formula	symmetry	theory	p-type Fermi-level pinning energy above the valence-band maximum [eV]	n-type doping limit below the conduction band minimum [eV]
MgCdS$_2$ (magnesium cadmium sulfide)	P4/mmm	the study of doping limits (r2SCAN+rVV10, against HSE06's band edges)	-0.14	-0.69